Compound; Space group; System; Theory; out-of-plane strain ε⊥ for the (0001) orientation [%]
rhombohedral Ge2IrPtSi2; #166; -1.2% (0001) biaxial strain; r2SCAN; 1.424
rhombohedral PdPt2Si4; #166; -2.4% (0001) biaxial strain; r2SCAN; 1.635
HfZr3Se6Te2; P3m1; +0.75% biaxial strain in the (0001) plane; r2SCAN+D3(BJ); -0.385
trigonal HfO8W2; #164; -1% (0001) biaxial strain; rev-vdW-DF2; 2.867